DFT results

With PBE+D3(BJ), we obtain for O4 S1 Se1 Zn6 (P-3m1, #164) a volume of the conventional unit cell of 147.9 Å³ and a number of atoms in the cell of 12.
Calculations on Dy1 Pt2 Si2 (P4/nmm, #129) with r²SCAN yield a unit-cell volume of 172.9 Å³ and a number of atoms in the cell of 10.
Calculations on Nb (Im-3m) with LDA yield a conventional cell volume of 34.73 Å³, a number of atoms in the cell of 2 and a volume per atom of 17.37 Å³.
With MACE-MPA-0 (machine-learned potential), we obtain for C1 S3 Sb2 Y6 (C2/m, #12) a volume of the conventional unit cell of 582.2 Å³ and a number of atoms in the cell of 24.
Calculations on Ca4Bi4O8I3Br (Cm) with MACE-MPA-0+D3(BJ) (machine-learned potential) yield a conventional cell volume of 839.0 Å³ and a number of formula units Z of 2.
With GGA-PBE, we obtain for Ag2 Li1 (Fd-3m, #227) a cell volume of 475.7 Å³ and a number of formula units Z of 8.
Calculations on O6 Ta2 Zn1 (C2, #5) with WC yield a unit cell volume of 220.6 Å³, a number of formula units Z of 2 and a volume per atom of 12.26 Å³.
Calculations on chalcopyrite CuBSe2 with r²SCAN yield a cell volume of 270.4 Å³ and a number of atoms in the cell of 16.
Calculations on monoclinic Cu2GeS3 with LDA yield a cell volume of 417.1 Å³ and a number of atoms in the cell of 24.
With LDA, we obtain for Al1 As4 Ga1 In2 (Amm2, #38) a cell volume V (16 atoms) of 396.8 Å³.
With HSE, we obtain for Ca2AlNbO6 (P21/c) a cell volume (Z = 2) of 220.4 Å³ and a volume per atom of 11.02 Å³.
With r2SCAN+rVV10, we obtain for C7H4CuNS2 (I-4, #82) a volume of the unit cell (Z = 8) of 1492 Å³.